Calculated properties

| Crystal | Symmetry | System | Theory | Remark | Result |
|---|---|---|---|---|---|
| triclinic W2CuSrO8 | No. 2 | - | HSE | - | calculated min. direct gap 3.77 eV; calculated band gap with SOC 3.64 eV |
| zincblende silicon carbide | - | V_C–O_C complex | HSE | - | (0/1+) defect level above the top of the valence band 1.80 eV; (0/1+) defect level below the bottom of the conduction band 0.43 eV |
| orthorhombic silicon monosulfide (SiS) | No. 36 | - | r2SCAN+D3(BJ) | - | softest optical mode frequency at q = 0 (negative if unstable) 37.33 cm-1 |
| rhombohedral LuGdI6 | No. 146 | - | HSE | - | calculated energy gap 3.58 eV |
| NiRhF6 | R-3 | on the lattice of ZnRhF6 | r²SCAN | - | calculated energy gap 0.27 eV |
| AcRuSiH | P4/nmm | - | HSE | - | calculated energy gap 0.00 eV |
| tetragonal AgRuLa2 | No. 123 | - | r²SCAN | - | silver 4d occupation number per atom 9.8; occupied Ag 4d band center relative to the Fermi level -5.17 eV |
| monoclinic InAuPd4 | No. 12 | +0.8% (001) biaxial strain | GGA-PBEsol | - | volume per atom 15.7 Å³ per atom |
| Ca3Au2Zn4 | C2/m | - | r²SCAN | metallic, and in good metals electrons carry most of the heat | B/G 2.71; speed of longitudinal sound waves 3.47 km s⁻¹; transverse speed of sound 1.72 km s⁻¹; mean sound velocity vm 1.94 km s⁻¹; TD 206 K; minimum lattice thermal conductivity κ_min 0.49 W/m-K |
| nickel(II) telluride (NiTe) | - | atomically thin sheet, 2L, θ = 180°, Te atop Ni | r2SCAN+D3(BJ) | - | density of states within about 0.2 eV of the Fermi energy 0.771 states/eV per atom; interlayer binding energy Eb of the two sheets 0.538 J/m^2 |
| tetragonal Ba6Rb2Sb5HO | No. 140 | temp. 300 K | r2SCAN+rVV10 | - | median free path of the heat carriers 20 nm; median group velocity of heat-carrying phonons 1.7 km s⁻¹; κ-weighted median phonon relaxation time 10 ps |
| hexagonal In2La | No. 191 | - | r²SCAN | - | density of states within about 0.2 eV of the Fermi energy 0.545 states/eV per atom; mean Fermi velocity ⟨vF⟩ 5.368 10⁵ m/s |
| hexagonal MnLa6Te2 | No. 189 | - | r2SCAN+rVV10 | - | K0 41 GPa |
| monoclinic MoSnF6 | No. 12 | - | r2SCAN+U shifted to the HSE06 gap | - | long-wavelength refractive index 1.65; electronic dielectric constant 2.74; refractive index at a wavelength of 589 nm 1.70; static electronic birefringence 0.030; Δn(589 nm) 0.051; direct absorption onset at α = 1 μm⁻¹ 4.54 eV |
| D8m W5Si3 (110) with a body-centered cubic Li (110) overlayer, lattice match 2 | - | - | r2SCAN+rVV10 | - | ideal work of separation 2.35 J/m^2; minimum interfacial distance 2.46 angstrom; contact potential difference -1.64 eV |
| CaMn16O32 | Pm | - | r2SCAN+U | - | E_form -1.92 eV per atom |
| monoclinic Pt2IrB2 | No. 12 | - | r²SCAN | - | shortest B–B bond length 1.99 angstrom; Pt–B nearest-neighbor distance 2.08 angstrom; Ir–B nearest-neighbor distance 2.11 angstrom |
| orthorhombic Sc3La2P4As | No. 44 | - | r²SCAN | without LO-TO splitting | highest phonon wavenumber at q = 0 (without LO–TO splitting) 325 cm-1 |
| tetragonal AlMgBa | No. 139 | - | PET-OMAD-S (machine-learned potential) | - | softest optical mode frequency at q = 0 (negative if unstable) 64.27 cm-1 |
| tetragonal Ag2RbAsS4 | No. 121 | - | r2SCAN+rVV10 | - | CBM effective mass 0.27 m_e |
| Zn2TiO4 | P4322 | Pr on Zn's site, site 4c at 0.25 0.25 0.62 | r2SCAN with HSE06 band edges | further charges may be stable; 4f levels left out | (0/1+) defect level above the top of the valence band 3.67 eV; (0/1+) defect level below the bottom of the conduction band 0.49 eV |
| ZnFeGe2O6 | C2/c | - | r2SCAN+U | - | germanium 4p occupation number per atom 1.0; VBM-referenced center of mass of the occupied Ge 4p partial DOS -6.43 eV; oxygen 2p occupation number per atom 5.1; VBM-referenced center of mass of the occupied O 2p partial DOS -4.78 eV |
| cubic SrS (100) with a monoclinic As2Se3 (010) overlayer | - | - | r2SCAN+rVV10 | - | ideal work of separation 0.352 J/m^2; minimum interfacial distance 3.01 angstrom; interface dipole 0.532 eV |
| triclinic Ga4InAlP4Sb2 | No. 1 | - | SOGGA | - | E_form -0.22 eV per atom |
| triclinic BaSiTe3 | No. 2 | - | r2SCAN+rVV10 | - | K0 19 GPa |
| hexagonal GaSr6N5 | No. 193 | - | r²SCAN | - | average linear thermal expansion coefficient at 300 K 12.1 10⁻⁶/K; mean αL (300–1000 K) 13.1 10⁻⁶/K; mean linear CTE at 300 K (full QHA) 12.8 10⁻⁶/K; Gruneisen constant at 300 K 1.36; rate of pressure rise with temperature at constant volume at 300 K 2.4 MPa/K; zero-point volume expansion 0.62 % of volume |
| tetragonal Pd3LaSi | No. 99 | - | r²SCAN | - | length of lattice vector a 4.215 angstrom; cell parameter along the c axis 5.300 angstrom; volumetric mass density 8.576 g/cm³; mean nearest-neighbour (NN) spacing 2.513 angstrom |
| tetragonal MnCuTe4O10 | No. 133 | - | r2SCAN+U and HSE06 | - | low-frequency dielectric constant 13.9 |
| Ca4MgTe2Se3 | Imm2 | - | G₀W₀@r2SCAN (with r2SCAN's spin-orbit coupling added) | - | minimum vertical band gap from one-shot GW with spin-orbit coupling 3.18 eV; calculated energy of the minimum direct gap above Eg in G₀W₀ with SO coupling 0.12 eV |
| tetragonal CoYBN | No. 129 | - | r²SCAN | metallic, and in good metals electrons carry most of the heat | electronic thermal conductivity κe at 300 K estimated using the Wiedemann-Franz law 43 W/m-K; B/G 1.74; speed of longitudinal sound waves 7.56 km s⁻¹; transverse speed of sound 4.31 km s⁻¹; mean sound velocity vm 4.80 km s⁻¹; TD 638 K; minimum lattice thermal conductivity κ_min 1.8 W/m-K |
| rhombohedral Ta3ScCa4N8 | No. 166 | - | r²SCAN | - | calculated band gap with SOC 0.00 eV |
| tetragonal WSiO4 | No. 88 | - | r2SCAN+U | - | K0 298 GPa |